According to DFT-PBEsol, the (110) surface plane of ordered Hf$_{0.5}$Zr$_{0.5}$Si (P4/mmm) (8.0 Å thin film) has a workfunction of 4.62 eV.
According to DFT-r2SCAN, the (110) surface of Ta2MoFe (Fm-3m) has a workfunction of 4.74 eV.
According to DFT-r2SCAN, the (111) surface of OsGe2 (C2/m) has a workfunction of 4.84 eV.
According to r²SCAN+rVV10, the (103) surface plane of intermetallic Hf$_{2}$Hg (I4/mmm) has a workfunction of 4.43 eV.
At the DFT-r2SCAN level, the (110) surface of TiCu2 (Cmcm) (ending in Cu over Ti) shows a workfunction of 3.76 eV.
At the DFT-r2SCAN level, the (010) surface plane of strontium palladium phosphide Sr$_{2}$Pd$_{3}$P$_{3}$ (Immm) (terminated by Sr$_{2}$Pd$_{3}$P$_{3}$ over Sr$_{2}$Pd$_{3}$P$_{3}$) shows a workfunction of 3.70 eV.
At the DFT-r2SCAN level, the (110) surface plane of cubic perovskite potassium bismuthate (Pm$\bar{3}$m) shows a workfunction of 6.91 eV.
At the DFT-r2SCAN level, the (111) surface plane of intermetallic La$_{2}$RhAu (Amm2) (terminated by Au over La) shows a workfunction of 2.96 eV.